First-principles data

compound & symmetry & case & theory & E$_{surf}$ [J m⁻²] \\
\hline
Ti-V compound TiV$_{5}$ & P-1, No. 2 & (001) surface & PBEsol & 2.52 \\
vanadium carbide V$_{3}$C & P6$_{3}$22, No. 182 & (11-22) surface & r²SCAN & 3.02 \\
nickel palladium selenide NiPd$_{2}$Se & Cmcm, No. 63 & (201) surface, nonmagnetic calculation & r²SCAN & 0.82 \\
Pb6Se5 & C2/m & (010) surface, 19.0 Å film & r²SCAN & 0.35 \\